DFT results

Calculations on an isolated Bi solute atom in B2 NiAl with DFT-r2SCAN (remark: it replaces Al) yield a ΔH<sub>soln</sub> (at solute saturation) of 2.62 eV and a solute-induced volume change of 12.7 Å³ per solute atom.

Calculations on LaSc2IrTe6 in Cmc21 with DFT-HSE06 yield an atomic volume of 32.8 Å3/atom.

With r2SCAN+rVV10, we obtain for C19H13BF2N2O2 in Cc an avg. Bader charge (C) of 0.19 e, an avg. Bader charge (H) of 0.08 e, an avg. Bader charge (B) of 2.45 e, an avg. Bader charge (O) of -1.23 e, an avg. Bader charge (N) of -1.44 e and an avg. Bader charge (F) of -0.86 e.

Calculations on KAg<sub>5</sub>F<sub>8</sub> in P1, triclinic with DFT-r2SCAN yield an EFG V<sub>zz</sub> (K) of -3.51 ×10²¹ V/m², a K quadrupolar asymmetry parameter η<sub>Q</sub> of 0.05, an abs(C<sub>Q</sub>) for K of 5.11 MHz and a position of the highest-frequency peak in the potassium NQR spectrum of 2.56 MHz.

With DFT-r2SCAN, we obtain for CoIrPt6 in I4/mmm a calculated E<sub>gap</sub> of 0.00 eV.

Calculations on Rb2AgBrCl6 in I4/mmm with r2SCAN+rVV10 yield a 4p-projected electron count per Rb site in the occupied bands of 6.0, a band center ε_4p − E<sub>VBM</sub> of occupied Rb states of -10.34 eV, a 4d-projected electron count per Ag site in the occupied bands of 9.5, a band center ε_4d − E<sub>VBM</sub> of occupied Ag states of -3.78 eV, a 4p-projected electron count per Br site in the occupied bands of 4.5 and a 3p-projected electron count per Cl site in the occupied bands of 5.5.

With r2SCAN+rVV10, we obtain for Rb<sub>3</sub>Cd<sub>2</sub>Cl<sub>7</sub> in I4/mmm, tetragonal an electron effective mass m<sub>n</sub>* (density of states) of 0.53 mₑ, a N<sub>C</sub> (300 K) of 9.7e+18 per cm³, an energy offset of the second conduction band from the first of 1.15 eV, a valence-band hole effective mass of 1.9 mₑ, a m<sub>h</sub>* (DOS) of 11 mₑ and a N<sub>V</sub> (300 K) of 9.5e+20 per cm³.

With DFT-r2SCAN, we obtain for YMnCoB<sub>2</sub> in I-4m2, tetragonal a reflectance (λ = 450 nm) of 42 %, a reflectance (λ = 550 nm) of 45 %, a reflectance (λ = 633 nm) of 49 % and a reflectance (λ = 650 nm) of 49 %.

With DFT-PBEsol, we obtain for PbSn<sub>4</sub>HgSe<sub>6</sub> in P2/m, monoclinic (+3% biaxial strain in the (010) plane) a DOS within ~0.4 eV of E<sub>F</sub> of 0.257 states/eV per atom, a strain-induced change in total energy of 10.15 meV per atom and an average in-plane stress (tensile positive) of 2.020 GPa.

With DFT-r2SCAN, we obtain for Ca<sub>4</sub>GeN<sub>4</sub> in P-1, triclinic a shear modulus μ of 44.7 GPa, a Young modulus of 116 GPa, a Poisson coefficient of 0.30, a mass density of 3.51 g/cm3, a bulk modulus of 95.3 GPa and a universal anisotropy of 1.9.

Calculations on C<sub>4</sub>H<sub>22</sub>Cl<sub>3</sub>NdO<sub>10</sub> in P-1, triclinic with r2SCAN+rVV10 yield a 2p-projected electron count per O site in the occupied bands of 4.9, a band center ε_2p − E<sub>VBM</sub> of occupied O states of -3.88 eV, a 3p-projected electron count per Cl site in the occupied bands of 5.6 and a band center ε_3p − E<sub>VBM</sub> of occupied Cl states of -0.81 eV.

Calculations on SrEuTe<sub>2</sub> in R-3m, rhombohedral with r2SCAN+U yield a mean combined spin moment of each Eu atom and the polarization it induces of 6.97 μB.

With MACE-MPA-0 (machine-learned potential), we obtain for Ba3Ag2Cd2As4 in P-3m1 (on the lattice of Ba3Au2Cd2As4) a minimum optical phonon frequency ω<sub>min</sub> at the Γ point (imaginary modes negative) of 34.23 cm⁻¹.

With r2SCAN+rVV10 with HSE06 band edges, we obtain for an Er interstitial (Er<sub>i</sub>) in Cs<sub>2</sub>NaErCl<sub>6</sub> in Fm-3m, cubic (remark: 4f levels left out) an acceptor ionization energy (0/-1) of 6.18 eV and a (0/-1) charge transition level below the CBM of 0.54 eV.

With r2SCAN+rVV10, we obtain for Sr<sub>2</sub>Au<sub>3</sub>As in Fmmm, orthorhombic a frequency of the softest optical mode at the Brillouin-zone center of 27 cm⁻¹ and a highest Γ-point phonon frequency without LO–TO splitting of 182 cm⁻¹.

With r2SCAN+SOC, we obtain for a neutral C vacancy (VC) (next to 3 Al and 3 Ta) in Al<sub>4</sub>Ta<sub>2</sub>C<sub>5</sub> in C2/m, monoclinic (33-atom cell, from the pure elements) (remark: doubtful: it includes the strain energy of another functional's geometry) a defect formation energy of 1.43 eV.